Computed values

Mg₁₃Au₂ (P1̄); r2SCAN; electronic density of states N(EF) with SO coupling 0.35 per eV per atom
Cs₃Y₂HfS₆ (C2/m); r2SCAN+rVV10; electronic density of states N(EF) with SO coupling 0.31 per eV per atom
Ca₃Ir₂Si₄ (C2/m); r2SCAN; electronic density of states N(EF) with SO coupling 0.43 per eV per atom; SOC-corrected cohesive energy 4.94 eV atom⁻¹
Pd₃AuZn₆ (P2₁/m); r2SCAN; electronic density of states N(EF) with SO coupling 0.30 per eV per atom
Sr2Pd6BiSb (C2/m); r2SCAN; electronic density of states N(EF) with SO coupling 0.41 per eV per atom
alpha-tin (Fd3̄m); r2SCAN; electronic density of states N(EF) with SO coupling 0.013 per eV per atom
PtAlIrO6 (P-31c); r2SCAN; electronic density of states N(EF) with SO coupling 0.26 per eV per atom; SOC-corrected cohesive energy 4.98 eV atom⁻¹
Ta6AlSi (Pm-3); r2SCAN; electronic density of states N(EF) with SO coupling 1.29 per eV per atom; SOC-corrected cohesive energy 6.89 eV atom⁻¹